Calculated properties

Formula; Space group; Method; Remark; Result
NbTiCN; P4/mmm; DFT-PBE; -; unit cell volume (4 atoms) 41.92 Å³
Ca3In; Fm-3m; WC; -; "unit cell volume 496.0 Å³; number of atoms in the cell 16; volume per atom 31.00 Å³"
PtSi2; Pnnm; DFT-PBEsol; -; "unit cell volume 94.47 Å³; number of atoms in the cell 6; volume per atom 15.74 Å³"
Ge; P6₃/mmc; PET-OMat-S (machine-learned potential); -; "unit cell volume (4 atoms) 77.54 Å³; volume per atom 19.39 Å³"
ZrYP₂; R3̄m; DFT-r2SCAN; -; "unit cell volume (hexagonal axes, 12 atoms) 245.2 Å³; volume per atom 20.43 Å³"
CdAg₂GeS₂Te₂; Fmm2; PET-MAD-S 1.6 (machine-learned potential); -; unit cell volume (32 atoms) 875.3 Å³
Ir₄MgB₄; P4₂/n; DFT-r2SCAN; -; "unit cell volume 226.8 Å³; number of formula units Z 2; volume per atom 12.60 Å³"
AcTeSe; P4/nmm; r2SCAN+rVV10; -; "unit cell volume 185.1 Å³; number of atoms in the cell 6"
Sr2FeO3H; Immm; DFT-r2SCAN; -; "unit cell volume 180.0 Å³; number of atoms in the cell 14"
Re₈Ge; I4/mmm; r2SCAN+rVV10; -; unit cell volume (18 atoms) 264.8 Å³
CrB-type VB; Cmcm; DFT-PBEsol; -; "unit cell volume 70.82 Å³; number of formula units Z 4"
CuIn4AlTe8; P-42m; DFT (LDA); -; "unit cell volume (14 atoms) 452.8 Å³; volume per atom 32.34 Å³"
In₂Eu₃P₄; Pnnm; r2SCAN+rVV10; -; "unit cell volume 446.0 Å³; number of formula units Z 2"
TaWNiAl5; Pmm2; DFT-HSE06; -; unit cell volume (8 atoms) 117.5 Å³
Ag₂SrSiTe₃Se; P1; PET-OMat-S (machine-learned potential); -; unit cell volume (8 atoms) 244.2 Å³
CuNiCo; P4mm; EAM (force field); -; "unit cell volume 67.54 Å³; number of formula units Z 2"
Al₃InPSb₃; R3m; DFT-r2SCAN; -; "unit cell volume (hexagonal axes) 678.1 Å³; number of formula units Z 3; volume per atom 28.25 Å³"
PtSeTe; P3m1; r2SCAN+rVV10; -; "unit cell volume 67.85 Å³; number of formula units Z 1"
RbVO3; P4mm; DFT-r2SCAN; -; unit cell volume (Z = 1) 72.90 Å³
TaFeF₆; Fm3̄m; DFT-r2SCAN; -; "unit cell volume 517.8 Å³; number of atoms in the cell 32; volume per atom 16.18 Å³"
TiY₃O; Pm3̄m; OFR2; doubtful; "unit cell volume 109.3 Å³; number of formula units Z 1"
YNbB4; Immm; DFT-r2SCAN; -; unit cell volume (12 atoms) 125.3 Å³
SnAg₂SrTe₄; I4̄2m; r2SCAN+rVV10; -; "unit cell volume 513.8 Å³; number of atoms in the cell 16; volume per atom 32.11 Å³"
V₂Hg₃O₆; P2₁/c; DFT-r2SCAN; -; "unit cell volume 345.8 Å³; number of formula units Z 2"